tetragonal O₄SiZn₂ [I4̄2m], at a temperature of 600 K by r2SCAN => frequency at which the normalised accumulated lattice thermal conductivity for 100 nm crystallites reaches 50% 78 cm⁻¹, frequency at which the normalised accumulated lattice thermal conductivity for 100 nm crystallites reaches 90% 146 cm⁻¹
tetragonal Be₂CaPt₂ [I4/mmm] by r2SCAN => net spin moment 0.00 μ_B/atom
hexagonal HgPd [P6₃/mmc] by r2SCAN => orientationally averaged coefficient of linear thermal expansion α_L at 300 K from fully quasiharmonic r²SCAN calculations 26.4 ×10⁻⁶ K⁻¹, fraction of the positive contribution to thermal expansion canceled by modes with negative Grüneisen parameters at 300 K (r2SCAN) 0.00 %, lowest principal thermal expansivity at 300 K from r²SCAN 4.2 ×10⁻⁶ K⁻¹, largest principal thermal expansion coefficient at 300 K calculated with r2SCAN 28.9 ×10⁻⁶ K⁻¹
tetragonal Al₂O₆W [P4₂/mnm], n-type conduction by HSE06+SOC => peak relaxation-time-normalized power factor at 300 K 5.0 ×10¹⁰ W/(m K² s), peak relaxation-time-normalized power factor at 600 K 13 ×10¹⁰ W/(m K² s), peak relaxation-time-normalized power factor at 900 K 22 ×10¹⁰ W/(m K² s)
orthorhombic Eu₃Mn₂CmO₈ [Amm2] by r²SCAN+U => ħω_p 1.72 eV, square root of the mean-square Fermi velocity 1.21 ×10⁵ m/s, minimum plasma frequency 0.16 eV, Drude plasma energy (maximum over directions) 2.10 eV
HgVS2 [Pmc21] by r2SCAN => DOS(E_F) (with SOC) 0.18 per eV per atom
Ti2NiAl3 [R-3m] by HISS => average volume per atom 14.5 Å³ per atom
IrZnIn [Imma] by r2SCAN => C11 292 GPa, C12 93.5 GPa, C13 88.7 GPa, C22 174 GPa, C23 117 GPa, C33 163 GPa
orthorhombic ordered Mg₀.₆Hg₀.₄O [Immm] by r2SCAN (remark: doubtful: two programs disagree under PBEsol) => average nearest-neighbor distance 2.101 Å, lattice constant b 4.172 Å, lattice parameter c 17.95 Å
hexagonal IrSiZn₂ [P6₃/mmc] by r2SCAN => C11 313 GPa, C12 189 GPa, C13 63.5 GPa, C33 275 GPa, C44 57.2 GPa
orthorhombic CoFeMg [Imma] by r²SCAN+SOC => net spin magnetization 1.16 T
Ba2FeS4 [P21/m], neutral S vacancy by r²SCAN+rVV10 => change in net spin moment caused by a single vacancy 0.41 μB